LaPdScSe<sub>3</sub> (space group No. 11), conduction-band electrons; HSE06+SOC; highest power factor over relaxation time (300 K) 4.5 ×10¹⁰ W/(m K² s); highest power factor over relaxation time (600 K) 11 ×10¹⁰ W/(m K² s); highest power factor over relaxation time (900 K) 18 ×10¹⁰ W/(m K² s)
ordered HgSe<sub>0.8</sub>S<sub>0.2</sub> (space group No. 160), conduction-band electrons; HSE06+SOC; highest power factor over relaxation time (300 K) 0.78 ×10¹⁰ W/(m K² s); highest power factor over relaxation time (600 K) 2.0 ×10¹⁰ W/(m K² s); highest power factor over relaxation time (900 K) 3.9 ×10¹⁰ W/(m K² s)